Computed values

β-LiAl [Fd-3m] / DFT (PBEsol) / density of states within about 0.2 eV of the Fermi level: 0.180 states/eV per atom / mean Fermi velocity: 5.512 10⁵ m/s / Drude plasma energy (mean over directions): 3.060 eV / resistivity times mean free path, ρλ (mean over directions): 31.00 10⁻¹⁶ Ω m²